Simulation summary

| formula | symmetry | system | functional | remark | result |
|---|---|---|---|---|---|
| HfS2 | R-3m, #166 | chlorine substitutional on sulfur (Cl_S) | HSE06 hybrid DFT | - | ε(1+/0) − E_v 1.76 eV; E_c − ε(1+/0) 0.02 eV |
| BaGaAlTe4 | P4/nbm | La on Ba's site | r²SCAN+rVV10 with HSE06 band edges | - | ε(1+/0) − E_v 1.63 eV; E_c − ε(1+/0) 0.04 eV |
| Mg2GeO4 | Imma | Li on Mg's site, site 4e at 0 0.25 0.64 | DD-RSH-CAM | further charges may be stable | ε(0/1−) − E_v 2.55 eV; E_c − ε(0/1−) 4.36 eV |
| Bi3Ga5O12 | Ia-3d, #230 | antisite bismuth on the gallium sublattice (Bi_Ga), on the 16a site, fractional coordinates 0, 0, 0 | HSE06 hybrid DFT | further charges may be stable | ε(2+/0) − E_v 1.45 eV; E_c − ε(2+/0) 2.96 eV |
| Cd2(SO4)(OH)2 | C2/c, #15 | lithium substitutional on cadmium (Li_Cd) | r²SCAN with HSE06 band edges | further charges may be stable | ε(0/1−) − E_v 1.61 eV; E_c − ε(0/1−) 2.96 eV |
| BaTaF7 | Pa-3, #205 | fluorine self-interstitial (F_i) | r²SCAN with HSE06 band edges | - | ε(1+/0) − E_v 1.87 eV; E_c − ε(1+/0) 6.19 eV; ε(0/1−) − E_v 2.53 eV; E_c − ε(0/1−) 5.53 eV |
| wurtz-kesterite Cu2ZnSiS4 | - | vacant copper site (Vac_Cu), on the 2a site, fractional coordinates 0, 0.15, 0 | DD-RSH-CAM | - | ε(0/1−) − E_v 0.17 eV; E_c − ε(0/1−) 3.56 eV |
| orthorhombic SrSnO3 | Pnma, #62 | vacant strontium site (Vac_Sr) | HSE06 hybrid DFT | - | ε(2+/1+) − E_v 0.62 eV; E_c − ε(2+/1+) 2.91 eV; ε(1−/2−) − E_v 0.95 eV; E_c − ε(1−/2−) 2.59 eV |
| Ba2HfO4 | I4/mmm, #139 | fluorine substitutional on oxygen (F_O), on the 4e position, fractional coordinates 0, 0, 0.16 | r²SCAN with HSE06 band edges | - | ε(1+/0) − E_v 4.84 eV; E_c − ε(1+/0) 0.01 eV |
| CaAl4S7 | Pmn21, #31 | antisite aluminum on the calcium sublattice (Al_Ca) | HSE06 hybrid DFT | - | ε(1+/0) − E_v 2.29 eV; E_c − ε(1+/0) 2.23 eV; ε(0/1−) − E_v 2.96 eV; E_c − ε(0/1−) 1.56 eV |
| ordered MgSe0.8S0.2 | Immm, #71 | iron substitutional on magnesium (Fe_Mg), 4i site at (0, 0, 0.2) | HSE06 hybrid DFT | - | ε(1+/0) − E_v 0.36 eV; E_c − ε(1+/0) 2.33 eV |
| CdIn2GeAs4 | I-42m | Cd vacancy | r²SCAN+rVV10 with HSE06 band edges | further charges may be stable | ε(0/1−) − E_v 0.02 eV; E_c − ε(0/1−) 0.45 eV; ε(1−/2−) − E_v 0.08 eV; E_c − ε(1−/2−) 0.38 eV |